Simulation summary

Q: What does PET-OMat-S (machine-learned potential) give for Sr in Fm-3m?
A: The unit-cell volume is 219.5 Å³ and the number of atoms in the cell is 4.

Q: What does PBE0 give for monoclinic Li$_{2}$ZrO$_{3}$?
A: The unit-cell volume (24 atoms) is 242.2 Å³.

Q: What does PBE give for Mo2Ir in Fm-3m?
A: The unit cell volume (Z = 4) is 218.8 Å³ and the volume per atom is 18.23 Å³.

Q: What does r2SCAN give for monoclinic Ba$_{3}$Mo$_{2}$O$_{8}$ in C2/c, No. 15?
A: The unit cell volume is 892.3 Å³ and the number of atoms in the cell is 52.

Q: What does PBEsol give for orthorhombic Mg$_{3}$Se$_{2}$Te in Imm2, No. 44?
A: The unit cell volume is 340.4 Å³ and the number of formula units Z is 2.

Task: estimate the LDA result for cubic RuBiO$_{3}$ in Pm$\bar{3}$m, No. 221.
Answer: volume of the unit cell (Z = 1) 59.99 Å³

Q: What does MACE-MPA-0 (machine-learned potential) give for CuNi4FeS8 in F-43m?
A: The unit cell volume (56 atoms) is 849.5 Å³.

Q: What does PBEsol, at 300 K with vibrations, on the crystal relaxed again in that give for rocksalt HfC in Fm$\bar{3}$m, No. 225?
A: The unit-cell volume (Z = 4) is 98.56 Å³.

Q: What does MACE-MPA-0 (machine-learned potential) give for Al2B3N2P3 in Cm?
A: The unit-cell volume is 246.8 Å³, the number of atoms in the cell is 20 and the volume per atom is 12.34 Å³.

Q: What does PBEsol give for monoclinic Sr$_{4}$Zn$_{2}$N$_{2}$AsP in Pm, No. 6?
A: The volume of the unit cell (Z = 1) is 216.6 Å³.

Q: What does vdW-DF-cx give for orthorhombic Ti$_{3}$Sn?
A: The unit cell volume is 281.5 Å³ and the number of atoms in the cell is 16.

Task: estimate the WC result for monoclinic Sn$_{4}$CO in P2/m, No. 10.
Answer: unit cell volume 117.7 Å³ and number of atoms in the cell 6